DFT (PBEsol) run on tetragonal PdTa2 (No. 129), at 2 GPa finished: lowest optical phonon at the zone centre (negative if imaginary) = 83.22 cm⁻¹
PET-OMAD-S (machine-learned potential) run on orthorhombic Zr3HfC2N2 (No. 65) finished: lowest optical phonon at the zone centre (negative if imaginary) = 131.2 cm⁻¹
HISS run on trigonal Ca2SrF6 (No. 162), -0.8% biaxial strain in the (0001) plane finished: lowest optical phonon at the zone centre (negative if imaginary) = 87.67 cm⁻¹
SevenNet-l3i5 (machine-learned potential) run on tetragonal Al2GeS (No. 122), -1% biaxial strain in the (110) plane finished: lowest optical phonon at the zone centre (negative if imaginary) = 84.62 cm⁻¹